DFT results

At the DFT-PBEsol level, monoclinic manganese thiochromite in No. 12 (-1.2% uniaxial strain along [010]) shows a first-shell Mn bond distance (max.) of 2.429 Å and an avg. transverse strain εT of -0.108 %.